DFT results

| Compound | Space group | Case | Theory | Remark | Result | lab value |
|---|---|---|---|---|---|---|
| Sr2HfSnO6 | C2/m, no. 12 | - | r2SCAN-L | - | conduction-band effective mass 0.41 m0 | - |
| Pt6Ga8Ge | R-3 | - | r2SCAN meta-GGA | - | plasma frequency 4.57 eV; RMS Fermi velocity 8.74 ×10⁵ m/s; interconnect figure of merit ρλ 21.9 ×10⁻¹⁶ Ω m²; minimum unscreened plasma frequency 3.15 eV; largest principal value of ω_p 5.13 eV; electrical resistivity times electron mean free path (ρ·λ) for transport along the best axis 17.6 ×10⁻¹⁶ Ω m² | - |
| CdTe (110) on RbIO3 (11-20) | - | - | r2SCAN+rVV10 with HSE06 band edges | - | valence band discontinuity ΔE_v (positive if higher in CdTe) 2.41 eV; conduction band discontinuity ΔE_c (positive if higher in CdTe) 0.11 eV | - |
| CoRh5Zn4 | P4/mmm | - | r2SCAN meta-GGA | - | plasma frequency 5.11 eV; RMS Fermi velocity 5.34 ×10⁵ m/s; interconnect figure of merit ρλ 10.8 ×10⁻¹⁶ Ω m²; minimum unscreened plasma frequency 2.59 eV; largest principal value of ω_p 5.99 eV; electrical resistivity times electron mean free path (ρ·λ) for transport along the best axis 7.92 ×10⁻¹⁶ Ω m² | - |
| OsRuP4 | P2/m | - | DFT (PBEsol) | without LO-TO splitting | ω_max(Γ) 525 1/cm | - |
| Cu2S | P43212 | - | r2SCAN meta-GGA | - | E above hull 25 meV atom⁻¹; cohesive energy 3.78 eV/atom; density 6.05 g/cm3 | density = 5.93 g/cm³ (tetragonal, quenched high-pressure form, specific gravity); Cu2S (phase not stated): cohesive energy = 3.55 eV per atom (heats of formation) |
| Ca2AuSb | Fm-3m, no. 225 | Se-for-Sb substitution (Se_Sb) | r2SCAN+rVV10 with HSE06 band edges | - | (1+/0) charge transition level above the VBM 0.31 eV; (1+/0) charge transition level below the CBM 0.05 eV | - |
| TiTa2Rh | P4mm, no. 99 | - | r2SCAN meta-GGA | - | plasma frequency 5.10 eV; RMS Fermi velocity 5.48 ×10⁵ m/s; interconnect figure of merit ρλ 11.0 ×10⁻¹⁶ Ω m²; minimum unscreened plasma frequency 3.59 eV; largest principal value of ω_p 5.70 eV; electrical resistivity times electron mean free path (ρ·λ) for transport along the best axis 8.88 ×10⁻¹⁶ Ω m² | - |